Simulation summary

HSE06 predicts that ZrRhZnIn (F$\bar{4}$3m, no. 216) has a calculated energy gap of 0.00 eV.